DFT results

| Compound | Symmetry | Functional | Remark | Net magnetic moment [μB/formula unit] |
|---|---|---|---|---|
| NaPbP2Se6 | R3 | DFT (r2SCAN) | - | 0.00 |
| Ba2ZnGaH9 | R3 | DFT-PBE | - | 0.00 |
| Cu3Zn2O5 | C2 | DFT (r2SCAN) | the magnetic order is undecided | 1.0 |
| Mn2Hf3S8 | C2/m | DFT (r2SCAN) | other calculations of this phase find no net moment | 10.00 |
| TiCrC | P-62m | DFT (r2SCAN) | - | 1.28 |
| KPu3Cl8 | Pm-3m | r2SCAN+rVV10 | - | 17.00 |
| Ba4Ru6O19 | I23 | SCAN | - | 0.00 |
| Pt4NiAu | P4/mmm | WC | doubtful | 1.61 |